Rh2NiCu [Cm] by PBEsol => unit cell volume (Z = 2) 98.68 Å³, volume per atom 12.33 Å³